DFT results

Crystal	Symmetry	Theory	Result
F6 H1 Hg1 Rb2	C2/m	r2SCAN	density of states effective mass for electrons 23 m_e; effective density of states for electrons at T = 300 K 2.8e+21 cm⁻³; CB1–CB2 separation within the CBM spin channel 3.43 eV; hole density-of-states effective mass 25 m_e; effective density of states in the valence band at 300 K 3.1e+21 cm⁻³; energy separation to the next valence band of the same spin 0.67 eV
TlPTeO5	P-1	r2SCAN	density of states effective mass for electrons 1.7 m_e; effective density of states for electrons at T = 300 K 5.6e+19 cm⁻³; gap to the next-higher conduction band 0.30 eV; hole effective mass m_h* 3.3 m_e; hole density-of-states effective mass 5.2 m_e; effective density of states in the valence band at 300 K 3e+20 cm⁻³
Cr1 Li4 Nb1 O12 Te2	P1	r2SCAN	density of states effective mass for electrons 0.84 m_e; effective density of states for electrons at T = 300 K 1.9e+19 cm⁻³; CB1–CB2 separation within the CBM spin channel 0.43 eV; exchange splitting between the conduction band minima of the two spin channels 0.02 eV; hole effective mass m_h* 4.5 m_e; hole density-of-states effective mass 2.8 m_e
C7H9NO	Pc	r2SCAN+rVV10	density of states effective mass for electrons 4.7 m_e; effective density of states for electrons at T = 300 K 2.5e+20 cm⁻³; gap to the next-higher conduction band 0.12 eV; hole effective mass m_h* 11 m_e; hole density-of-states effective mass 17 m_e; effective density of states in the valence band at 300 K 1.7e+21 cm⁻³
Ba3 Gd1 Ir1 O6	R-3c	r2SCAN	density of states effective mass for electrons 3.1 m_e; effective density of states for electrons at T = 300 K 1.4e+20 cm⁻³; CB1–CB2 separation within the CBM spin channel 0.29 eV; hole effective mass m_h* 5.7 m_e; hole density-of-states effective mass 10 m_e; effective density of states in the valence band at 300 K 8.5e+20 cm⁻³
Ag1 Cl2 Cs2 F2	Cmce	r2SCAN+rVV10	density of states effective mass for electrons 6.9 m_e; effective density of states for electrons at T = 300 K 4.5e+20 cm⁻³; CB1–CB2 separation within the CBM spin channel 0.00 eV; exchange splitting between the conduction band minima of the two spin channels 3.73 eV; hole effective mass m_h* 5.5 m_e; hole density-of-states effective mass 7.9 m_e
Cl4 Cs2 Hg1	Pnma	r2SCAN+rVV10	density of states effective mass for electrons 0.67 m_e; effective density of states for electrons at T = 300 K 1.4e+19 cm⁻³; gap to the next-higher conduction band 0.24 eV; hole effective mass m_h* 1.8 m_e; hole density-of-states effective mass 4.3 m_e; effective density of states in the valence band at 300 K 2.2e+20 cm⁻³
Cl7 Ga3 Hf1	Cm	r2SCAN+rVV10	density of states effective mass for electrons 5.9 m_e; effective density of states for electrons at T = 300 K 3.6e+20 cm⁻³; gap to the next-higher conduction band 0.13 eV; hole effective mass m_h* 1.2 m_e; hole density-of-states effective mass 2.5 m_e; effective density of states in the valence band at 300 K 1e+20 cm⁻³
Ba1 Mn1 O5 Sr2	I4/mcm	r2SCAN+U	density of states effective mass for electrons 29 m_e; effective density of states for electrons at T = 300 K 3.9e+21 cm⁻³; CB1–CB2 separation within the CBM spin channel 0.00 eV; hole effective mass m_h* 1.7 m_e; hole density-of-states effective mass 2.4 m_e; effective density of states in the valence band at 300 K 9.1e+19 cm⁻³
Ba2 Cu1 O6 U1	I4/mmm	r2SCAN	density of states effective mass for electrons 30 m_e; effective density of states for electrons at T = 300 K 4.1e+21 cm⁻³; CB1–CB2 separation within the CBM spin channel 0.01 eV; hole effective mass m_h* 1.4 m_e; hole density-of-states effective mass 4.3 m_e; effective density of states in the valence band at 300 K 2.2e+20 cm⁻³
B2 Cl4	Pbca	r2SCAN+rVV10	density of states effective mass for electrons 1.8 m_e; effective density of states for electrons at T = 300 K 6.2e+19 cm⁻³; gap to the next-higher conduction band 0.00 eV; hole effective mass m_h* 4.5 m_e; hole density-of-states effective mass 3.9 m_e; effective density of states in the valence band at 300 K 1.9e+20 cm⁻³
Ba2 Br6 Ge1	P21/c	r2SCAN+rVV10	density of states effective mass for electrons 1.2 m_e; effective density of states for electrons at T = 300 K 3.3e+19 cm⁻³; gap to the next-higher conduction band 0.08 eV; hole effective mass m_h* 1.8 m_e; hole density-of-states effective mass 1.7 m_e; effective density of states in the valence band at 300 K 5.5e+19 cm⁻³
Ag1 Ba1 F1 Po1	P4/nmm	r2SCAN+rVV10	density of states effective mass for electrons 0.22 m_e; effective density of states for electrons at T = 300 K 2.6e+18 cm⁻³; gap to the next-higher conduction band 0.80 eV; hole effective mass m_h* 0.59 m_e; hole density-of-states effective mass 2.4 m_e; effective density of states in the valence band at 300 K 9.1e+19 cm⁻³
RbK2MnH6	Fm-3m	r2SCAN	density of states effective mass for electrons 2.1 m_e; effective density of states for electrons at T = 300 K 7.8e+19 cm⁻³; CB1–CB2 separation within the CBM spin channel 0.00 eV; hole effective mass m_h* 9.4 m_e; hole density-of-states effective mass 9.3 m_e; effective density of states in the valence band at 300 K 7.2e+20 cm⁻³
C13H10FNO	P-1	r2SCAN+rVV10	density of states effective mass for electrons 7.8 m_e; effective density of states for electrons at T = 300 K 5.5e+20 cm⁻³; gap to the next-higher conduction band 0.00 eV; hole effective mass m_h* 9.7 m_e; hole density-of-states effective mass 10 m_e; effective density of states in the valence band at 300 K 8.1e+20 cm⁻³
CaAg2F8	C2/c	r2SCAN	density of states effective mass for electrons 15 m_e; effective density of states for electrons at T = 300 K 1.4e+21 cm⁻³; gap to the next-higher conduction band 0.00 eV; hole effective mass m_h* 30 m_e; hole density-of-states effective mass 23 m_e; effective density of states in the valence band at 300 K 2.7e+21 cm⁻³